Computed values

crystal & space group & system & theory & remark & effective mass of electrons [mₑ] & measured \\
\hline
rock-salt NaCl & - & - & PBEsol+D3 & - & 0.39 & - \\
zinc-blende gallium(III) phosphide & - & +1% biaxial strain in the (001) plane & DFT (PBEsol) & - & 0.33 & GaP (F-43m): electron mass = 0.25 m_e (n-type, cyclotron mass, B along [100], pulsed-field cyclotron resonance) \\
NaTaN$_{2}$ & R$\bar{3}$m & -0.8% biaxial strain in the (11-20) plane & DFT (PBEsol) & doubtful & 0.59 & - \\
BiGeAsO$_{6}$ & P312 & - & r2SCAN meta-GGA & - & 0.45 & - \\
vacancy-ordered double perovskite cesium tin(IV) chloride & - & +1% biaxial strain in the (001) plane, other dimensions held & r2SCAN meta-GGA & - & 0.63 & - \\
w-boron nitride & - & - & DFT (PBE) & - & 0.42 & - \\
NaCl-type calcium selenide & - & at 1.5 GPa & r2SCAN meta-GGA & - & 0.39 & - \\
KCuBeSiSe$_{4}$ & Ama2 & - & r2SCAN+rVV10 & - & 0.88 & - \\
2H-SiGe & - & - & DFT (PBEsol) & - & 0.27 & - \\
PbCaTi$_{2}$O$_{6}$ & Pmm2 & - & DFT (PBE) & doubtful & 0.86 & - \\
zinc silicon nitride (ZnSiN$_{2}$) & P3m1 & +1% biaxial strain in the (10-10) plane & DFT (PBEsol) & - & 0.23 & - \\
γ-silver(I) iodide & - & - & DFT (PBE) & - & 0.18 & AgI (phase not stated): electron mass = 0.53 m_e (weighted average over directions) \\